rhombohedral Pd$_7$Sr$_3$B$_2$ (space group R$\bar{3}$m, rhombohedral) by r²SCAN -> ΔE$_f$ -0.60 eV atom⁻¹
trigonal Al$_3$Sr$_3$Si$_2$SbO$_{14}$ (space group P321, trigonal), biaxial ε$_∥$ = -0.75%, (0001) plane by HSE -> out-of-plane strain normal to (0001) 0.549 %